| compound | space group | system | theory | remark | result |
|---|---|---|---|---|---|
| Sr4Ir0.5Pd0.5O6 | R-3c, no. 167 | random substitutional alloy | r2SCAN | - | alloy mixing energy E_mix 0.4 meV/atom; interaction parameter Ω 0.016 eV per shared site; spin magnetisation per atom 0.05 μB/atom; crystal density 6.08 g/cm3; unit-cell volume increase over the Vegard value 0.0 % |
| Mg0.633Pt0.367S | Fm-3m, no. 225 | random substitutional alloy | r2SCAN | The cell didn't keep the structure that is given, since its atoms moved up to 2.1 Å from their sites and it was strained by 6%, so its values are those of a distorted form | alloy mixing energy E_mix 43.7 meV/atom; interaction parameter Ω 0.377 eV per shared site; spin magnetisation per atom 0.00 μB/atom; crystal density 5.01 g/cm3; unit-cell volume increase over the Vegard value 16.9 % |
| Hf0.375Zr0.625SiO4 | I41/amd | random alloy | r2SCAN | - | alloy mixing energy E_mix 0.2 meV/atom; interaction parameter Ω 0.005 eV per shared site; crystal density 5.49 g/cm3; unit-cell volume increase over the Vegard value 0.0 % |
| SnS0.25Se0.75 | Pnma, no. 62 | random substitutional alloy | r²SCAN+rVV10 | - | alloy mixing energy E_mix 3.1 meV/atom; interaction parameter Ω 0.033 eV per shared site; crystal density 5.81 g/cm3; unit-cell volume increase over the Vegard value 0.3 % |
| ZnGe0.875Si0.125P2 | I-42d, no. 122 | random substitutional alloy | r2SCAN | - | alloy mixing energy E_mix 0.5 meV/atom; interaction parameter Ω 0.020 eV per shared site; crystal density 4.08 g/cm3; unit-cell volume increase over the Vegard value 0.0 % |
| Ni0.492Al0.508 | Fm-3m | random alloy | r2SCAN | - | alloy mixing energy E_mix -378.1 meV/atom; interaction parameter Ω -1.513 eV per shared site; spin magnetisation per atom 0.00 μB/atom; crystal density 5.76 g/cm3; unit-cell volume increase over the Vegard value -6.0 % |
| La0.5Y0.5ScO3 | Pnma, no. 62 | random substitutional alloy | r2SCAN | - | alloy mixing energy E_mix 12.6 meV/atom; interaction parameter Ω 0.252 eV per shared site; crystal density 5.36 g/cm3; unit-cell volume increase over the Vegard value 0.3 % |
| Y0.25Bi0.75F3 | Pnma, no. 62 | random substitutional alloy | r2SCAN | - | alloy mixing energy E_mix 5.2 meV/atom; interaction parameter Ω 0.112 eV per shared site; crystal density 7.52 g/cm3; unit-cell volume increase over the Vegard value -0.5 % |
| Fe0.5Al0.5F3 | R-3c | random alloy | r²SCAN+U | - | alloy mixing energy E_mix 14.4 meV/atom; interaction parameter Ω 0.230 eV per shared site; spin magnetisation per atom 0.00 μB/atom; crystal density 3.51 g/cm3; unit-cell volume increase over the Vegard value -0.8 % |
| Hf0.5Sm0.5N | Fm-3m, no. 225 | random substitutional alloy | r2SCAN | - | alloy mixing energy E_mix 15.5 meV/atom; interaction parameter Ω 0.124 eV per shared site; net spin magnetic moment excluding 4f moments 0.00 μB/atom; crystal density 10.89 g/cm3; unit-cell volume increase over the Vegard value -1.0 % |
| Zr0.875Cr0.125O2 | P2_1/c, no. 14 | random substitutional alloy | r2SCAN | - | alloy mixing energy E_mix 32.2 meV/atom; interaction parameter Ω 0.884 eV per shared site; crystal density 5.70 g/cm3 |
| Cd0.886Mg0.114Te | F-43m, no. 216 | random substitutional alloy | r²SCAN+rVV10 | - | alloy mixing energy E_mix 0.9 meV/atom; interaction parameter Ω 0.018 eV per shared site; crystal density 5.54 g/cm3; unit-cell volume increase over the Vegard value -0.1 % |
| In0.933Y0.067N | P6_3mc, no. 186 | random substitutional alloy | r2SCAN | - | alloy mixing energy E_mix 13.4 meV/atom; interaction parameter Ω 0.430 eV per shared site; crystal density 6.70 g/cm3; unit-cell volume increase over the Vegard value 0.2 % |
| Pb0.371Ge0.629Te | Fm-3m, no. 225 | random substitutional alloy | r²SCAN+rVV10 | The cell didn't keep the structure that is given, since the atoms of one kind of site moved 0.16 Å together, so its values are those of a distorted form | alloy mixing energy E_mix 15.7 meV/atom; interaction parameter Ω 0.135 eV per shared site; crystal density 6.87 g/cm3; unit-cell volume increase over the Vegard value 4.2 % |